Computed values

half-Heusler titanium cobalt antimonide
functional: r2SCAN meta-GGA
largest longitudinal component of the piezoelectric stress tensor in any direction: 1.57 C m⁻²
effective d33 along the optimum direction: 10.4 pC/N
largest shear piezoelectric strain coefficient: 18.0 pC/N
absolute value of the hydrostatic piezoelectric charge coefficient: 0.0 pC/N
maximum longitudinal piezoelectric voltage coefficient: 36.5 mV m/N
maximum k_t²: 3.6 %

V3B2 [P4/mbm], (201) surface, ending in B over V
functional: r2SCAN meta-GGA
change in distance of the outermost B atoms from the slab midplane on relaxation: -0.07 Å

Al₄BaO₁₂Sb₂ [I4/m], electron transport
functional: HSE06+SOC
thermopower S with 1e+18 carriers/cm³ at 600 K: -479 uV/K
thermopower S with 1e+19 carriers/cm³ at 600 K: -284 uV/K
thermopower S with 1e+20 carriers/cm³ at 600 K: -114 uV/K

K2NaFeO3 [Cmme], (111) surface, ending in KNa over O, from the bulk band edges
functional: HSE06 hybrid DFT
surface electron affinity (EA): 0.08 eV

Ag-Au-Zn compound Ag₆Au₂Zn [C2/m]
functional: r2SCAN meta-GGA
ħω_p: 7.59 eV
√⟨v_F²⟩: 11.9 ×10⁵ m/s
interconnect figure of merit ρλ: 10.6 ×10⁻¹⁶ Ω m²
minimum plasma energy ħω_p: 7.29 eV
largest principal plasma frequency: 7.94 eV
figure of merit ρλ along the optimal transport axis: 9.10 ×10⁻¹⁶ Ω m²

La₀.₆₂₅Y₀.₃₇₅VO₃ [P2₁/c], random substitutional alloy
functional: r2SCAN+U
E_form: -3.26 eV per atom

Y-Co-Sn compound Y₃Co₂Sn₃ [Cmcm], 119Sn Mössbauer parameters
functional: r2SCAN meta-GGA
⟨δ⟩ relative to CaSnO₃ or SnO₂: 1.75 mm/s

H₈N₂O₁₃P₄Sn [P1̄]
functional: r2SCAN+rVV10
hole density-of-states effective mass: 17 m0
valence band effective density of states Nv at 300 K: 1.8e+21 per cm³
energy spacing of the two uppermost valence bands: 0.01 eV

Ce₈CrS₁₇ (cerium chromium sulfide) [C2/m]
functional: r2SCAN meta-GGA
total magnetic moment per atom: 0.15 μB/atom

Mn-Ag-Zn compound MnAg₃Zn₄ [P4/mmm]
functional: DFT-LDA
calculated VBM–CBM gap: 0.00 eV

holmium orthocobaltite (HoCoO₃) [Pnma]
functional: revPBE
remark: 4f levels left out
calculated VBM–CBM gap: 0.40 eV

zinc-blende boron monophosphide [F4̄3m]
functional: GFN1-xTB (tight binding)
effective mass of electrons: 0.52 m0
measured: electron mass = 0.67 m_e (zincblende, 300 K)

ordered Mg₀.₅Cd₀.₅Se [P3m1]
functional: r2SCAN+rVV10
rigidity modulus: 15.1 GPa
elastic modulus: 41.3 GPa
negative ratio of transverse to axial strain: 0.37
mass density: 4.49 g cm⁻³
B: 52.0 GPa
A^U: 0.18

Ti3Nb3Pd2 [R32]
functional: r2SCAN meta-GGA
V/N: 16.6 A^3/atom

cubic perovskite strontium titanium trioxide
functional: r2SCAN with the gap of HSE06, with independent particles
largest principal static electronic refractive index n(0): 2.22
Wemple–DiDomenico oscillator energy: 7.2 eV

MoSSe₃W [Pm], +1.6% strain along [010], no Poisson relaxation
functional: PBE0@PBE
calculated smallest direct gap: 2.436 eV

La-Cu-Ga compound La₂CuGa [P4/mmm]
functional: r2SCAN meta-GGA
real dielectric function ε1(633 nm): -4.0
imaginary permittivity ε″ at 633 nm: 22

Ca-Sc-In compound CaSc₂In₉ [P4/mmm]
functional: r2SCAN meta-GGA
calculated VBM–CBM gap: 0.00 eV

TaW7 [Im-3m]
functional: r2SCAN meta-GGA
V/N: 16.1 A^3/atom

amorphous W76Mo24
functional: r2SCAN meta-GGA
remark: a learned potential made the glass; some cells are partly ordered; this method failed its lab check
sum of electronic and vibrational thermal conductivities at 300 K: 6.50 W m⁻¹ K⁻¹
electron thermal conductivity at 300 K: 5.88 W m⁻¹ K⁻¹
κL(300 K): 0.62 W m⁻¹ K⁻¹

Ac2ReO6 [P21/c]
functional: r2SCAN meta-GGA
Neel temperature: 18 K
magnetic transition temperature (MFA): 26 K
asymptotic Curie temperature: 21 K
magnon bandwidth: 21 meV
maximum magnon velocity: 2.8 km s⁻¹
lowest magnon propagation speed: 0.79 km s⁻¹

ErMn₂O₅ (erbium manganese oxide) [Pbam]
functional: r2SCAN+U
E(VB) − E(VB−1) in the spin channel of the valence-band maximum: 0.00 eV

C₁₀H₄F₂O₂Se [Pnma]
functional: optPBE-vdW
E_form: -0.29 eV per atom

Zr₂Mo₃WO₁₆ (zirconium molybdenum tungsten oxide) [P1], (001) in-plane biaxial strain of +1%
functional: HSE06 hybrid DFT
calculated smallest direct gap: 4.479 eV

Mn-Ta-Ga compound Mn₂TaGa [P4/mmm]
functional: r2SCAN meta-GGA
occupation n_4p per Ga atom: 2.6
normalized first moment of the occupied Ga 4p projected density of states about EF: -3.72 eV

ZnP₂(001) [P4₃2₁2]/SiC(100) [F4̄3m] heterojunction
functional: r2SCAN+rVV10 with HSE06 band edges
band offset VBM(ZnP₂) − VBM(SiC): 0.75 eV
band offset CBM(ZnP₂) − CBM(SiC): 0.65 eV

Ra₂YbTaO₆ (radium ytterbium tantalum oxide) [Fm3̄m]
functional: r2SCAN meta-GGA
valence band effective density of states Nv at 300 K: 1.2e+20 per cm³
E(VB) − E(VB−1) in the spin channel of the valence-band maximum: 0.00 eV
absolute energy difference between the majority- and minority-spin VBMs: 0.32 eV

O₂S₃Sb₂Sr₂ [C2/m], (001)-oriented surface, a half layer of S termination above Sb
functional: r2SCAN meta-GGA
change in distance of the outermost S atoms from the slab midplane on relaxation: -0.05 Å

Ni-Sn compound Ni₃Sn [P6₃/mmc], -2.4% strain applied along the [11̄00] axis
functional: MACE-MPA-0 (machine-learned potential)
min. optical phonon freq. at Γ (imag. as negative): 95.23 1/cm

Cl₄ReSeTe [I4̄]
functional: r2SCAN+rVV10
principal EFG component Vzz at the Re site: -8.06 ×10²¹ V/m²
quadrupole asymmetry parameter for rhenium: 0.24
absolute value of eQV_zz/h at the rhenium nucleus: 378 MHz
highest nuclear quadrupole resonance frequency of rhenium: 112 MHz
principal EFG component Vzz at the Te site: -95.8 ×10²¹ V/m²
quadrupole asymmetry parameter for tellurium: 0.14

4H-zinc monosulfide, iron substituting for zinc, Wyckoff position 2a (0, 0, 0)
functional: HSE06 hybrid DFT
FWHM at 300 K of the luminescence from electron capture by a centre of charge +1: 0.34 eV

Rb₂Cu₂ScS₄ (rubidium copper scandium sulfide) [C2/m]
functional: r2SCAN meta-GGA
V/N: 22.0 A^3/atom